{"compound": "CuTi4S8", "space_group": "F-43m", "method": "DFT-r2SCAN", "shear modulus [GPa]": 36.4, "Young's modulus [GPa]": 94.0, "Poisson ratio": 0.29, "density [g/cm³]": 3.48, "hydrostatic bulk modulus [GPa]": 74.9, "universal anisotropy index": 0.24}
{"compound": "tetragonal BaNi2As2", "space_group": "I4/mmm", "method": "DFT-r2SCAN", "volume [Å³ per atom]": 20}